Compound & Symmetry & lab value & Theory & Remark & Result \\
\hline
AgF$_9$Pd$_3$ & C2/c & - & DFT-r2SCAN & - & volumetric mass density 4.94 g cm⁻³ \\
γ-Bi$_2$MoO$_6$ & - & density = 8.281 g/cm³ (koechlinite, X-ray density) & r2SCAN+rVV10 & - & volumetric mass density 8.36 g cm⁻³; energy relative to the most stable decomposition products -32 meV per atom; cohesive energy E$_c$ 4.94 eV atom⁻¹ \\
calcium pyrotantalate & C2/m & - & DFT-r2SCAN & - & volumetric mass density 5.220 g cm⁻³; a 6.709 Å; unit cell dimension c 5.513 Å; conventional unit-cell parameter β 100.7 °; average distance from Ta to its 4 nearest neighbors 1.880 Å \\
Mg$_5$S$_6$Sc & C2/m & - & DFT-r2SCAN & - & volumetric mass density 2.78 g cm⁻³ \\
Ag$_4$Cu$_5$O$_{10}$ & C2/m & - & DFT-r2SCAN & - & volumetric mass density 6.62 g cm⁻³; energy relative to the most stable decomposition products 58 meV per atom; cohesive energy E$_c$ 3.58 eV atom⁻¹; density of states at the Fermi energy 0.34 per eV per atom \\
AgInO$_8$Se$_2$ & C2/m & - & DFT-r2SCAN & - & volumetric mass density 4.82 g cm⁻³; energy relative to the most stable decomposition products 1 meV per atom; cohesive energy E$_c$ 3.64 eV atom⁻¹ \\
BaSc$_2$Te$_4$ & Pnma & - & DFT-r2SCAN & - & volumetric mass density 5.40 g cm⁻³; energy relative to the most stable decomposition products -23 meV per atom; cohesive energy E$_c$ 4.40 eV atom⁻¹ \\
Hf$_3$InN$_2$ & P6$_3$/mmc & - & DFT-r2SCAN & - & volumetric mass density 12.56 g cm⁻³; energy relative to the most stable decomposition products 27 meV per atom; cohesive energy E$_c$ 6.60 eV atom⁻¹; density of states at the Fermi energy 0.36 per eV per atom \\
RuAgZn2 & Fm-3m & - & DFT-r2SCAN & - & volumetric mass density 9.989 g cm⁻³; nearest-neighbor distance averaged over all atoms 2.637 Å; a 6.090 Å; ⟨d$_{NN}$⟩ (Ag site, 8-fold coordination) 2.637 Å \\
amorphous Al64Mg36 oxide & - & - & r2SCAN+rVV10 & a learned potential made the glass & gravimetric density 3.019 g cm⁻³; Young's modulus E 132.418 GPa; average cation coordination 4.569; average bond length 1.886 Å; formation energy -3.125 eV atom⁻¹ \\
tungsten trisulfide & P-1 & - & r2SCAN+D3(BJ) & - & volumetric mass density 5.982 g cm⁻³; nearest-neighbor distance averaged over all atoms 2.396 Å; a 3.121 Å; lattice parameter b 6.378 Å; unit cell dimension c 8.063 Å; ⟨d$_{NN}$⟩ (W site, 8-fold coordination) 2.514 Å \\
AlCa$_3$Sb$_3$ & Pnma & density = 4.14 g/cm³ (orthorhombic, calculated from X-ray cell) & r2SCAN+rVV10 & - & volumetric mass density 4.15 g cm⁻³; energy relative to the most stable decomposition products -13 meV per atom; cohesive energy E$_c$ 3.70 eV atom⁻¹ \\
SiWZr & P4/nmm & - & DFT-r2SCAN & - & volumetric mass density 9.76 g cm⁻³; cohesive energy E$_c$ 6.69 eV atom⁻¹; density of states at the Fermi energy 0.591 per eV per atom \\
magnesium tin nitride & R-3m & - & r2SCAN+rVV10 & - & volumetric mass density 6.39 g cm⁻³; energy relative to the most stable decomposition products 41 meV per atom; cohesive energy E$_c$ 4.22 eV atom⁻¹ \\
CO$_3$Tl & R-3 & - & r2SCAN+rVV10 & - & volumetric mass density 6.11 g cm⁻³; energy relative to the most stable decomposition products -38 meV per atom; cohesive energy E$_c$ 4.97 eV atom⁻¹ \\
CaTi2O4 & Cmcm & - & r2SCAN+rVV10 & - & volumetric mass density 4.47 g cm⁻³; energy relative to the most stable decomposition products 31 meV per atom; cohesive energy E$_c$ 6.65 eV atom⁻¹; density of states at the Fermi energy 0.38 per eV per atom \\